Task: estimate the SevenNet-l3i5 (machine-learned potential) result for tetragonal Pb$_{2}$Pd (I4/mcm).
Answer: unit cell volume (Z = 4) 293.3 Å³

Task: estimate the r2SCAN result for In4Al3PAs6 (R3m).
Answer: cell volume V (hexagonal axes) 1074 Å³, number of atoms in the cell 42 and volume per atom 25.58 Å³

Q: What does PET-OMat-S (machine-learned potential) give for CaSnO3 (Imma)?
A: The unit cell volume (20 atoms) is 260.4 Å³.

Q: What does PBEsol give for hexagonal NiPt (P$\bar{6}$m2)?
A: The volume of the unit cell is 26.10 Å³, the number of formula units Z is 1 and the volume per atom is 13.05 Å³.

Task: estimate the PET-OMat-S (machine-learned potential) result for monoclinic Hg$_{8}$S$_{3}$SeTe$_{4}$ (C2).
Answer: volume of the conventional unit cell 1029 Å³, number of formula units Z 2 and volume per atom 32.14 Å³

Task: estimate the r2SCAN result for AlSbO4 (Cmmm).
Answer: conventional cell volume 122.4 Å³ and number of formula units Z 2

Q: What does PBE+D3 give for C15 Al$_{2}$Sc (Fd$\bar{3}$m)?
A: The unit cell volume (24 atoms) is 419.8 Å³.

Q: What does PBEsol give for MgCd8 (I4/mmm)?
A: The cell volume V is 376.4 Å³ and the number of formula units Z is 2.